Calculated properties

Measurements on GdO4V (I41/amd) find a thermal conductivity of 9.63 W/(m K) (zircon, single crystal, along a, 300 K, 1.3 at% Nd). We ran Boltzmann equation in r2SCAN+U on zircon-type GdO₄V (remark: without scattering by spins) and found that its ratio of the lattice thermal conductivity in r2SCAN+U at 300 K in the best direction to that in the worst is 1.24, its lattice thermal conductivity in r2SCAN+U at 300 K in the worst direction is 7.48 W/(m K) and its mean lattice thermal conductivity at 300 K by the Boltzmann equation in r2SCAN+U is 8.08 W/(m K).